## orthorhombic ordered Sn<sub>0.25</sub>Si<sub>0.75</sub>O<sub>2</sub> (space group No. 71)
r2SCAN results
remark: doubtful: it includes the strain energy of another functional's geometry
mixing energy relative to SnO<sub>2</sub> and SiO<sub>2</sub> in the P42/mnm structure: 128.1 meV per atom